When Pnma LaLuO3(100) on Fd-3m ZnGa2O4(110) is calculated with r2SCAN+rVV10 with HSE06 band edges, the valence band offset ΔE$_{v}$ (positive if lower in ZnGa$_{2}$O$_{4}$) is 0.139 eV and the conduction band offset ΔE$_{c}$ (positive if lower in ZnGa$_{2}$O$_{4}$) is 2.28 eV. When Fm$\bar{3}$m K$_{2}$S(110)/Pm$\bar{3}$m LaAlO$_{3}$(110) is calculated with r2SCAN+rVV10 with HSE06 band edges, the valence band offset ΔE$_{v}$ (positive if lower in LaAlO$_{3}$) is 1.34 eV and the conduction band offset ΔE$_{c}$ (positive if lower in LaAlO$_{3}$) is -0.17 eV. When F-43m AlP(111)A on F-43m GaAs(111)B, fit 3 is calculated with r2SCAN+rVV10 (remark: not checked against measurements), the valence band offset ΔE$_{v}$ (positive if lower in GaAs) is -1.19 eV. When Fm$\bar{3}$m ZrO$_{2}$(110)/Fm$\bar{3}$m KI(100), fit 2 is calculated with r2SCAN+rVV10 with HSE06 band edges, the valence band offset ΔE$_{v}$ (positive if lower in KI) is -1.13 eV and the conduction band offset ΔE$_{c}$ (positive if lower in KI) is -0.850 eV. We ran r2SCAN+rVV10 with HSE06 band edges on Fm$\bar{3}$m Ar(111)/R$\bar{3}$m Sb$_{2}$Te$_{3}$(0001) and found that its valence band offset ΔE$_{v}$ (positive if lower in Sb$_{2}$Te$_{3}$) is -6.19 eV and its conduction band offset ΔE$_{c}$ (positive if lower in Sb$_{2}$Te$_{3}$) is 4.01 eV. We ran r2SCAN+rVV10 with HSE06 band edges on Im$\bar{3}$ IrP$_{3}$(110)/C2/m MgMoO$_{4}$(110) and found that its valence band offset ΔE$_{v}$ (positive if lower in MgMoO$_{4}$) is 4.36 eV and its conduction band offset ΔE$_{c}$ (positive if lower in MgMoO$_{4}$) is -0.06 eV. We ran r2SCAN+rVV10 with HSE06 band edges on P$\bar{3}$m1 HfS$_{2}$(0001)/Fd$\bar{3}$m Si(110), fit 2 and found that its valence band offset ΔE$_{v}$ (positive if lower in Si) is -0.557 eV and its conduction band offset ΔE$_{c}$ (positive if lower in Si) is 0.173 eV. When I4/mmm Bi2O2Te(101) on R3m InSe(0001) is calculated with r2SCAN+rVV10 with HSE06 band edges, the valence band offset ΔE$_{v}$ (positive if lower in InSe) is 1.10 eV. When Pm$\bar{3}$m KMnF$_{3}$(100)/Pnma CsPbBr$_{3}$(010) is calculated with r2SCAN+rVV10 with HSE06 band edges, the valence band offset ΔE$_{v}$ (positive if lower in CsPbBr$_{3}$) is -0.887 eV and the conduction band offset ΔE$_{c}$ (positive if lower in CsPbBr$_{3}$) is 2.52 eV. We ran r2SCAN+rVV10 with HSE06 band edges on F$\bar{4}$3m GaAs(110)/I$\bar{4}$2d CuGaSe$_{2}$(110) and found that its valence band offset ΔE$_{v}$ (positive if lower in CuGaSe$_{2}$) is 0.347 eV and its conduction band offset ΔE$_{c}$ (positive if lower in CuGaSe$_{2}$) is 0.289 eV. When Fm$\bar{3}$m KI(100)/P$\bar{4}$2$_{1}$m AgYTe$_{2}$(100), fit 2 is calculated with r2SCAN+rVV10 with HSE06 band edges, the valence band offset ΔE$_{v}$ (positive if lower in AgYTe$_{2}$) is -0.168 eV and the conduction band offset ΔE$_{c}$ (positive if lower in AgYTe$_{2}$) is 3.11 eV. When P3$_{1}$21 GeO$_{2}$(10$\bar{1}$1)/Fm$\bar{3}$m Li$_{2}$Se(110) is calculated with r2SCAN+rVV10 with HSE06 band edges, the valence band offset ΔE$_{v}$ (positive if lower in Li$_{2}$Se) is -3.15 eV and the conduction band offset ΔE$_{c}$ (positive if lower in Li$_{2}$Se) is -1.39 eV. When Pnnm RuAs$_{2}$(001)/P6$_{3}$/mmc LiO(0001) is calculated with r2SCAN+rVV10 with HSE06 band edges, the valence band offset ΔE$_{v}$ (positive if lower in LiO) is 0.57 eV and the conduction band offset ΔE$_{c}$ (positive if lower in LiO) is -2.79 eV. We ran r2SCAN+rVV10 with HSE06 band edges on F-43m AlAs(110) on R-3m CdCN2(11-20) and found that its valence band offset ΔE$_{v}$ (positive if lower in CdCN$_{2}$) is 1.28 eV and its conduction band offset ΔE$_{c}$ (positive if lower in CdCN$_{2}$) is -0.34 eV. We ran r2SCAN+rVV10 with HSE06 band edges on P6$_{3}$/mmc MoS$_{2}$(0001)/P4$_{1}$2$_{1}$2 SiO$_{2}$(101) and found that its valence band offset ΔE$_{v}$ (positive if lower in SiO$_{2}$) is 3.66 eV and its conduction band offset ΔE$_{c}$ (positive if lower in SiO$_{2}$) is -2.45 eV. We ran r2SCAN+rVV10 with HSE06 band edges on P4/nmm BiOCl(001)/I4/mcm Ba$_{3}$TiS$_{5}$(001) and found that its valence band offset ΔE$_{v}$ (positive if lower in Ba$_{3}$TiS$_{5}$) is -2.05 eV and its conduction band offset ΔE$_{c}$ (positive if lower in Ba$_{3}$TiS$_{5}$) is -0.890 eV.